Simulation summary

1. Au4Ag3CdIn (P-1), P-1 order with 67% unlike pairs: r2SCAN atomic volume 18.1 Å³/atom
2. Mg3Pt (P63/mmc): r2SCAN absorption cross section per particle volume (C_abs/V) for a small sphere immersed in water, 400 to 700 nm 25 μm²/μm³, absorption cross section per particle volume (C_abs/V) for a small sphere immersed in water, 700 to 1350 nm 4.9 μm²/μm³